Computed values

crystal, space group, case, method, result, measured
Lu2Hf2TaAg3, P4/mmm, "wavelength: 633, thickness: 10", r²SCAN, CIELAB chroma 11; solar absorptance αs (flat surface) 37 %; visible light transmittance of a film 10 nm thick 39 %; spectral width of the hyperbolic region 0.00 eV; difference in reflectivity between polarization directions at a wavelength of 633 nm 12 points, -
Ga5AsSb4, Imm2, "(1 0 0) surface plane, 4.3 Å thick layer", WC, CBM depth below vacuum 3.75 eV, -
GaBSb2, C2/m, -, r²SCAN, lowest optical phonon frequency at Γ (imaginary shown as negative) 72.23 cm^-1, -
rock-salt ZrC, Fm-3m, at 6 GPa, GGA-PBEsol, bulk resistivity at room temperature 14.1 μΩ-cm, "ZrC (cubic, Fm-3m) at ambient pressure: resistivity 70 μΩ cm"
Cs2AgFeCl6, Fm-3m, -, r²SCAN+rVV10, total magnetic moment per atom 0.00 μB/atom, -
anti-CdI2-type ditantalum carbide, -, -, GGA-PBEsol, bulk resistivity at room temperature 14.8 μΩ-cm, resistivity 49 μΩ cm (293 K)
RuSi2, Cmce, -, "r²SCAN, of the electrons alone, at long wavelengths", optical index n 4.231; linear birefringence 0.131, -
Y2ZnN2S, R3m, -, r²SCAN, calculated band gap 1.17 eV, -
Bi2AlSe2BrCl4, P-1, -, r²SCAN+rVV10, calculated band gap 1.47 eV, -
PdRhSe2I2, C2/m, -, rev-vdW-DF2, theoretical density 6.40 g/cm3; electronic DOS g(EF) 0.30 per eV per atom, -
CaRh3B2, P6/mmm, -, r²SCAN, total magnetic moment per atom 0.00 μB/atom, -
Fe2Br5F, C2/c, -, r²SCAN+U+rVV10, volume 26.0 Å^3/atom, -